ZrCaH6 (Fm-3m)
functional: PET-MAD-S 1.6 (machine-learned potential)
bulk modulus: 28 GPa

gallium(III) nitride, Fe–Li defect pair (Fe_Ga–Li_i)
functional: HSE06
binding energy (positive if they attract) (Fermi level at the valence band's top): 0.04 eV
binding energy (positive if they attract) (Fermi level at mid-gap): 0.04 eV
binding energy (positive if they attract) (Fermi level at the conduction band's bottom): 0.79 eV
binding energy (positive if they attract) (between neutral defects): 1.24 eV

a-C3H (density 2.478 g/cm³)
functional: r²SCAN+rVV10
remark: a learned potential made the glass; this method failed its lab check; its conductivities tend to be low
Allen-Feldman thermal conductivity (100 K): 0.418 W/(m K)
Allen-Feldman thermal conductivity (150 K): 0.772 W/(m K)
Allen-Feldman thermal conductivity (200 K): 1.13 W/(m K)
Allen-Feldman thermal conductivity (250 K): 1.44 W/(m K)
Allen-Feldman thermal conductivity (400 K): 2.14 W/(m K)
Allen-Feldman thermal conductivity (500 K): 2.42 W/(m K)

BiNaSSe (R3m)
functional: PET-MAD-S 1.6 (machine-learned potential)
bulk modulus: 39 GPa

UMg2SrN4(110) (I-42m)
functional: r2SCAN
remark: perhaps lowered by a distortion
surface energy: 1.01 J/m²

CuMgInTe3 (Cm), interstitial H
functional: r²SCAN+rVV10 with HSE06 band edges
zero phonon line (hole capture at charge 0): 0.84 eV
relaxation energy (hole capture at charge 0): 0.89 eV

Ga3CuIr4Y2 (P-4m2)
functional: r2SCAN
width of hyperbolic range: 0.00 eV
mean interband ε2 from 800 to 2500 nm: 37

orthorhombic bismuth metasilicate (Cmc21), H in an interstitial position
functional: DD-RSH-CAM
transition level above valence band (+1/-1): 4.27 eV
transition level below conduction band (+1/-1): 0.66 eV

Bi4InSe7 (P-3m1), (0001)-plane biaxial strain: +2%
functional: r²SCAN+rVV10
volume: 28.8 Å³ per atom

Zn3IrSr4 (Pmm2)
functional: r2SCAN
colour CIELAB (L*): 78
colour CIELAB (a*): 0.00
colour CIELAB (b*): 4
colour CIELAB (C*): 4

AgBaGe (Imm2)
functional: r2SCAN
mean Bader charge (Ba): 1.22 e
mean Bader charge (Ag): -0.47 e
mean Bader charge (Ge): -0.75 e

MgNi2In (P4/mmm), Li substituting for Mg, 1 in 8
functional: HSE06
remark: doubtful: it relaxed to a cell whose proportions differ from the given one's by over 8%
density of states within about 0.4 eV of the Fermi level: 0.397 states/eV per atom